Computed values

We ran r2SCAN+SOC on mobile holes (h⁺) in orthorhombic ordered Hf0.5Ti0.5O2 in Cmmm, no. 65 and found that its absolute Seebeck coefficient S(T = 900 K) at doping level N = 1e+18 cm⁻³ is 728 μV/K, its absolute Seebeck coefficient S(T = 900 K) at doping level N = 1e+19 cm⁻³ is 530 μV/K, its absolute Seebeck coefficient S(T = 900 K) at doping level N = 1e+20 cm⁻³ is 334 μV/K and its absolute Seebeck coefficient S(T = 900 K) at doping level N = 1e+21 cm⁻³ is 157 μV/K.
We ran r2SCAN+SOC on conduction-band electrons in orthorhombic K2CuP in Cmcm, no. 63 and found that its absolute Seebeck coefficient S(T = 900 K) at doping level N = 1e+18 cm⁻³ is -560 μV/K, its absolute Seebeck coefficient S(T = 900 K) at doping level N = 1e+19 cm⁻³ is -365 μV/K, its absolute Seebeck coefficient S(T = 900 K) at doping level N = 1e+20 cm⁻³ is -185 μV/K and its absolute Seebeck coefficient S(T = 900 K) at doping level N = 1e+21 cm⁻³ is -81 μV/K.
We ran HSE06+SOC on electrons in Ba2SrF6 in Immm and found that its absolute Seebeck coefficient S(T = 900 K) at doping level N = 1e+18 cm⁻³ is -551 μV/K, its absolute Seebeck coefficient S(T = 900 K) at doping level N = 1e+19 cm⁻³ is -354 μV/K and its absolute Seebeck coefficient S(T = 900 K) at doping level N = 1e+20 cm⁻³ is -171 μV/K.
When conduction-band electrons in monoclinic KNO2 in Cm, no. 8 is calculated with r2SCAN+SOC (remark: The electrons are so heavy that they may hop rather than move in bands, which the calculation assumes), the absolute Seebeck coefficient S(T = 900 K) at doping level N = 1e+18 cm⁻³ is -864 μV/K, the absolute Seebeck coefficient S(T = 900 K) at doping level N = 1e+19 cm⁻³ is -666 μV/K, the absolute Seebeck coefficient S(T = 900 K) at doping level N = 1e+20 cm⁻³ is -467 μV/K and the absolute Seebeck coefficient S(T = 900 K) at doping level N = 1e+21 cm⁻³ is -266 μV/K.
When electrons in inverse spinel Zn2SnO4 in Imma is calculated with HSE06+SOC, the absolute Seebeck coefficient S(T = 900 K) at doping level N = 1e+18 cm⁻³ is -465 μV/K, the absolute Seebeck coefficient S(T = 900 K) at doping level N = 1e+19 cm⁻³ is -271 μV/K and the absolute Seebeck coefficient S(T = 900 K) at doping level N = 1e+20 cm⁻³ is -106 μV/K.
We ran r2SCAN+SOC on holes in zinc-blende CdSe in F-43m (remark: The undoped crystal's own electrons and holes change the coefficient by 10 μV/K or more up to 10¹⁸ per cm³ at 900 K, and the second set's often at heavier doping and lower temperature too. Those values hang on the gap, and on giving electrons and holes the same relaxation time. r2SCAN usually makes a gap too narrow. HSE06 gives these bands a gap of 1.39 eV) and found that its absolute Seebeck coefficient S(T = 900 K) at doping level N = 1e+18 cm⁻³ is 640 μV/K, its absolute Seebeck coefficient S(T = 900 K) at doping level N = 1e+19 cm⁻³ is 484 μV/K, its absolute Seebeck coefficient S(T = 900 K) at doping level N = 1e+20 cm⁻³ is 292 μV/K and its absolute Seebeck coefficient S(T = 900 K) at doping level N = 1e+21 cm⁻³ is 140 μV/K.
When electrons in Rb2PaF7 in C2/c is calculated with r2SCAN+SOC (remark: The electrons are so heavy that they may hop rather than move in bands, which the calculation assumes), the absolute Seebeck coefficient S(T = 900 K) at doping level N = 1e+18 cm⁻³ is -895 μV/K, the absolute Seebeck coefficient S(T = 900 K) at doping level N = 1e+19 cm⁻³ is -697 μV/K, the absolute Seebeck coefficient S(T = 900 K) at doping level N = 1e+20 cm⁻³ is -498 μV/K and the absolute Seebeck coefficient S(T = 900 K) at doping level N = 1e+21 cm⁻³ is -299 μV/K.
We ran r2SCAN+SOC on conduction-band electrons in orthorhombic BiGaSe3 in Ama2, no. 40 and found that its absolute Seebeck coefficient S(T = 900 K) at doping level N = 1e+18 cm⁻³ is -626 μV/K, its absolute Seebeck coefficient S(T = 900 K) at doping level N = 1e+19 cm⁻³ is -436 μV/K, its absolute Seebeck coefficient S(T = 900 K) at doping level N = 1e+20 cm⁻³ is -253 μV/K and its absolute Seebeck coefficient S(T = 900 K) at doping level N = 1e+21 cm⁻³ is -107 μV/K.
We ran r2SCAN+SOC on conduction-band electrons in monoclinic SrTiV2O8 in C2/m, no. 12 and found that its absolute Seebeck coefficient S(T = 900 K) at doping level N = 1e+18 cm⁻³ is -686 μV/K, its absolute Seebeck coefficient S(T = 900 K) at doping level N = 1e+19 cm⁻³ is -488 μV/K, its absolute Seebeck coefficient S(T = 900 K) at doping level N = 1e+20 cm⁻³ is -291 μV/K and its absolute Seebeck coefficient S(T = 900 K) at doping level N = 1e+21 cm⁻³ is -107 μV/K.
We ran HSE06+SOC on electrons in Ca3Ga2P4 in C2/c and found that its absolute Seebeck coefficient S(T = 900 K) at doping level N = 1e+18 cm⁻³ is -749 μV/K, its absolute Seebeck coefficient S(T = 900 K) at doping level N = 1e+19 cm⁻³ is -551 μV/K, its absolute Seebeck coefficient S(T = 900 K) at doping level N = 1e+20 cm⁻³ is -356 μV/K and its absolute Seebeck coefficient S(T = 900 K) at doping level N = 1e+21 cm⁻³ is -173 μV/K.
We ran r2SCAN+SOC on mobile holes (h⁺) in Cu3Au-type TaIr3 (remark: The undoped crystal's own electrons and holes change the coefficient by 10 μV/K or more up to 10²¹ per cm³ at 300 K, up to 10²¹ at 600 K and up to 10²¹ at 900 K, and the second set's often at heavier doping and lower temperature too. Those values, of which some even have their sign reversed, hang on the overlap, and on giving electrons and holes the same relaxation time) and found that its absolute Seebeck coefficient S(T = 900 K) at doping level N = 1e+18 cm⁻³ is -2 μV/K, its absolute Seebeck coefficient S(T = 900 K) at doping level N = 1e+19 cm⁻³ is -2 μV/K, its absolute Seebeck coefficient S(T = 900 K) at doping level N = 1e+20 cm⁻³ is -2 μV/K and its absolute Seebeck coefficient S(T = 900 K) at doping level N = 1e+21 cm⁻³ is -2 μV/K.
We ran HSE06+SOC on electrons in SrTiGe2O7 in C2 (remark: The electrons are so heavy that they may hop rather than move in bands, which the calculation assumes) and found that its absolute Seebeck coefficient S(T = 900 K) at doping level N = 1e+18 cm⁻³ is -821 μV/K, its absolute Seebeck coefficient S(T = 900 K) at doping level N = 1e+19 cm⁻³ is -623 μV/K, its absolute Seebeck coefficient S(T = 900 K) at doping level N = 1e+20 cm⁻³ is -424 μV/K and its absolute Seebeck coefficient S(T = 900 K) at doping level N = 1e+21 cm⁻³ is -223 μV/K.
We ran HSE06+SOC on mobile holes (h⁺) in monoclinic Na4P2S6 in C2/m, no. 12 and found that its absolute Seebeck coefficient S(T = 900 K) at doping level N = 1e+18 cm⁻³ is 743 μV/K, its absolute Seebeck coefficient S(T = 900 K) at doping level N = 1e+19 cm⁻³ is 545 μV/K, its absolute Seebeck coefficient S(T = 900 K) at doping level N = 1e+20 cm⁻³ is 347 μV/K and its absolute Seebeck coefficient S(T = 900 K) at doping level N = 1e+21 cm⁻³ is 156 μV/K.
When conduction-band electrons in monoclinic Y2Cl3 in C2/m, no. 12 is calculated with HSE06+SOC, the absolute Seebeck coefficient S(T = 900 K) at doping level N = 1e+18 cm⁻³ is -671 μV/K, the absolute Seebeck coefficient S(T = 900 K) at doping level N = 1e+19 cm⁻³ is -581 μV/K, the absolute Seebeck coefficient S(T = 900 K) at doping level N = 1e+20 cm⁻³ is -386 μV/K and the absolute Seebeck coefficient S(T = 900 K) at doping level N = 1e+21 cm⁻³ is -194 μV/K.
We ran r2SCAN+SOC on mobile holes (h⁺) in orthorhombic TiP2 in Pnma, no. 62 (remark: The undoped crystal's own electrons and holes change the coefficient by 10 μV/K or more up to 10²¹ per cm³ at 300 K, up to 10²¹ at 600 K and up to 10²¹ at 900 K, and the second set's often at heavier doping and lower temperature too. Those values, of which some even have their sign reversed, hang on the overlap, and on giving electrons and holes the same relaxation time. r2SCAN can close a real gap) and found that its absolute Seebeck coefficient S(T = 900 K) at doping level N = 1e+18 cm⁻³ is -26 μV/K, its absolute Seebeck coefficient S(T = 900 K) at doping level N = 1e+19 cm⁻³ is -26 μV/K and its absolute Seebeck coefficient S(T = 900 K) at doping level N = 1e+20 cm⁻³ is -25 μV/K.
We ran r2SCAN+SOC on conduction-band electrons in monoclinic BaC2S2O6F6 in C2/c, no. 15 and found that its absolute Seebeck coefficient S(T = 900 K) at doping level N = 1e+18 cm⁻³ is -762 μV/K, its absolute Seebeck coefficient S(T = 900 K) at doping level N = 1e+19 cm⁻³ is -564 μV/K, its absolute Seebeck coefficient S(T = 900 K) at doping level N = 1e+20 cm⁻³ is -365 μV/K and its absolute Seebeck coefficient S(T = 900 K) at doping level N = 1e+21 cm⁻³ is -164 μV/K.
We ran HSE06+SOC on conduction-band electrons in orthorhombic MgAl2O4 in Cmcm, no. 63 and found that its absolute Seebeck coefficient S(T = 900 K) at doping level N = 1e+18 cm⁻³ is -510 μV/K, its absolute Seebeck coefficient S(T = 900 K) at doping level N = 1e+19 cm⁻³ is -314 μV/K and its absolute Seebeck coefficient S(T = 900 K) at doping level N = 1e+20 cm⁻³ is -137 μV/K.
We ran r2SCAN+SOC on holes in Ca3BiAs in Pmmn (remark: The undoped crystal's own electrons and holes change the coefficient by 10 μV/K or more up to 10¹⁹ per cm³ at 900 K, and the second set's often at heavier doping and lower temperature too. Those values, of which some even have their sign reversed, hang on the gap, and on giving electrons and holes the same relaxation time. r2SCAN usually makes a gap too narrow. HSE06 gives these bands a gap of 0.90 eV) and found that its absolute Seebeck coefficient S(T = 900 K) at doping level N = 1e+19 cm⁻³ is 391 μV/K, its absolute Seebeck coefficient S(T = 900 K) at doping level N = 1e+20 cm⁻³ is 251 μV/K and its absolute Seebeck coefficient S(T = 900 K) at doping level N = 1e+21 cm⁻³ is 109 μV/K.
We ran HSE06+SOC on mobile holes (h⁺) in elpasolite Rb2KBiF6 and found that its absolute Seebeck coefficient S(T = 900 K) at doping level N = 1e+18 cm⁻³ is 786 μV/K, its absolute Seebeck coefficient S(T = 900 K) at doping level N = 1e+19 cm⁻³ is 588 μV/K, its absolute Seebeck coefficient S(T = 900 K) at doping level N = 1e+20 cm⁻³ is 389 μV/K and its absolute Seebeck coefficient S(T = 900 K) at doping level N = 1e+21 cm⁻³ is 185 μV/K.
We ran r2SCAN+SOC on electrons in SnGeTe2 in R3m (remark: The undoped crystal's own electrons and holes change the coefficient by 10 μV/K or more up to 10²⁰ per cm³ at 300 K, up to 10²⁰ at 600 K and up to 10²⁰ at 900 K, and the second set's often at heavier doping and lower temperature too. Those values hang on the overlap, and on giving electrons and holes the same relaxation time. r2SCAN can close a real gap. HSE06 gives these bands a gap of 0.05 eV) and found that its absolute Seebeck coefficient S(T = 900 K) at doping level N = 1e+18 cm⁻³ is -92 μV/K, its absolute Seebeck coefficient S(T = 900 K) at doping level N = 1e+19 cm⁻³ is -100 μV/K, its absolute Seebeck coefficient S(T = 900 K) at doping level N = 1e+20 cm⁻³ is -149 μV/K and its absolute Seebeck coefficient S(T = 900 K) at doping level N = 1e+21 cm⁻³ is -107 μV/K.
When mobile holes (h⁺) in trigonal InGeO3 in P-31m, no. 162 is calculated with r2SCAN+SOC, the absolute Seebeck coefficient S(T = 900 K) at doping level N = 1e+18 cm⁻³ is 736 μV/K, the absolute Seebeck coefficient S(T = 900 K) at doping level N = 1e+19 cm⁻³ is 538 μV/K, the absolute Seebeck coefficient S(T = 900 K) at doping level N = 1e+20 cm⁻³ is 342 μV/K and the absolute Seebeck coefficient S(T = 900 K) at doping level N = 1e+21 cm⁻³ is 160 μV/K.
We ran HSE06+SOC on conduction-band electrons in monoclinic Ba2CaMgAl2F14 in C2/c, no. 15 and found that its absolute Seebeck coefficient S(T = 900 K) at doping level N = 1e+18 cm⁻³ is -549 μV/K, its absolute Seebeck coefficient S(T = 900 K) at doping level N = 1e+19 cm⁻³ is -352 μV/K and its absolute Seebeck coefficient S(T = 900 K) at doping level N = 1e+20 cm⁻³ is -167 μV/K.
When conduction-band electrons in monoclinic HfSn2F8 in C2/m, no. 12 is calculated with r2SCAN+SOC, the absolute Seebeck coefficient S(T = 900 K) at doping level N = 1e+18 cm⁻³ is -746 μV/K, the absolute Seebeck coefficient S(T = 900 K) at doping level N = 1e+19 cm⁻³ is -548 μV/K, the absolute Seebeck coefficient S(T = 900 K) at doping level N = 1e+20 cm⁻³ is -350 μV/K and the absolute Seebeck coefficient S(T = 900 K) at doping level N = 1e+21 cm⁻³ is -152 μV/K.
When conduction-band electrons in pyrochlore In2Ge2O7 is calculated with HSE06+SOC, the absolute Seebeck coefficient S(T = 900 K) at doping level N = 1e+18 cm⁻³ is -454 μV/K, the absolute Seebeck coefficient S(T = 900 K) at doping level N = 1e+19 cm⁻³ is -260 μV/K and the absolute Seebeck coefficient S(T = 900 K) at doping level N = 1e+20 cm⁻³ is -99 μV/K.
When holes in Ca2InAlS5 in Cmc21 is calculated with HSE06+SOC, the absolute Seebeck coefficient S(T = 900 K) at doping level N = 1e+18 cm⁻³ is 770 μV/K, the absolute Seebeck coefficient S(T = 900 K) at doping level N = 1e+19 cm⁻³ is 572 μV/K, the absolute Seebeck coefficient S(T = 900 K) at doping level N = 1e+20 cm⁻³ is 374 μV/K and the absolute Seebeck coefficient S(T = 900 K) at doping level N = 1e+21 cm⁻³ is 182 μV/K.
When conduction-band electrons in rhombohedral SrNiF6 in R-3m, no. 166 is calculated with r2SCAN+U+SOC, the absolute Seebeck coefficient S(T = 900 K) at doping level N = 1e+18 cm⁻³ is -892 μV/K, the absolute Seebeck coefficient S(T = 900 K) at doping level N = 1e+19 cm⁻³ is -693 μV/K, the absolute Seebeck coefficient S(T = 900 K) at doping level N = 1e+20 cm⁻³ is -495 μV/K and the absolute Seebeck coefficient S(T = 900 K) at doping level N = 1e+21 cm⁻³ is -295 μV/K.
When mobile holes (h⁺) in tetragonal MgCuAs in P4/nmm, no. 129 is calculated with r2SCAN+SOC (remark: The undoped crystal's own electrons and holes change the coefficient by 10 μV/K or more up to 10¹⁹ per cm³ at 300 K, up to 10²⁰ at 600 K and up to 10²⁰ at 900 K, and the second set's often at heavier doping and lower temperature too. Those values hang on the gap, and on giving electrons and holes the same relaxation time. r2SCAN usually makes a gap too narrow. HSE06 gives these bands a gap of 0.16 eV), the absolute Seebeck coefficient S(T = 900 K) at doping level N = 1e+18 cm⁻³ is 52 μV/K, the absolute Seebeck coefficient S(T = 900 K) at doping level N = 1e+19 cm⁻³ is 69 μV/K, the absolute Seebeck coefficient S(T = 900 K) at doping level N = 1e+20 cm⁻³ is 152 μV/K and the absolute Seebeck coefficient S(T = 900 K) at doping level N = 1e+21 cm⁻³ is 74 μV/K.
When mobile holes (h⁺) in monoclinic La2ScInO6 in P2_1/c, no. 14 is calculated with r2SCAN+SOC, the absolute Seebeck coefficient S(T = 900 K) at doping level N = 1e+18 cm⁻³ is 781 μV/K, the absolute Seebeck coefficient S(T = 900 K) at doping level N = 1e+19 cm⁻³ is 583 μV/K, the absolute Seebeck coefficient S(T = 900 K) at doping level N = 1e+20 cm⁻³ is 387 μV/K and the absolute Seebeck coefficient S(T = 900 K) at doping level N = 1e+21 cm⁻³ is 207 μV/K.
We ran r2SCAN+SOC on holes in BaSnO2 in P21/c and found that its absolute Seebeck coefficient S(T = 900 K) at doping level N = 1e+18 cm⁻³ is 683 μV/K, its absolute Seebeck coefficient S(T = 900 K) at doping level N = 1e+19 cm⁻³ is 485 μV/K, its absolute Seebeck coefficient S(T = 900 K) at doping level N = 1e+20 cm⁻³ is 289 μV/K and its absolute Seebeck coefficient S(T = 900 K) at doping level N = 1e+21 cm⁻³ is 109 μV/K.
When mobile holes (h⁺) in orthorhombic Rb2O2H2SeCl4 in Cmc2_1, no. 36 is calculated with HSE06+SOC, the absolute Seebeck coefficient S(T = 900 K) at doping level N = 1e+18 cm⁻³ is 740 μV/K, the absolute Seebeck coefficient S(T = 900 K) at doping level N = 1e+19 cm⁻³ is 542 μV/K, the absolute Seebeck coefficient S(T = 900 K) at doping level N = 1e+20 cm⁻³ is 344 μV/K and the absolute Seebeck coefficient S(T = 900 K) at doping level N = 1e+21 cm⁻³ is 152 μV/K.
We ran HSE06+SOC on holes in Ba3Rh(CN)3 in P63/m and found that its absolute Seebeck coefficient S(T = 900 K) at doping level N = 1e+18 cm⁻³ is 212 μV/K, its absolute Seebeck coefficient S(T = 900 K) at doping level N = 1e+19 cm⁻³ is 543 μV/K, its absolute Seebeck coefficient S(T = 900 K) at doping level N = 1e+20 cm⁻³ is 357 μV/K and its absolute Seebeck coefficient S(T = 900 K) at doping level N = 1e+21 cm⁻³ is 154 μV/K.
When conduction-band electrons in monoclinic Sr3Ga2N4 in C2/c, no. 15 is calculated with r2SCAN+SOC, the absolute Seebeck coefficient S(T = 900 K) at doping level N = 1e+18 cm⁻³ is -469 μV/K, the absolute Seebeck coefficient S(T = 900 K) at doping level N = 1e+19 cm⁻³ is -276 μV/K and the absolute Seebeck coefficient S(T = 900 K) at doping level N = 1e+20 cm⁻³ is -122 μV/K.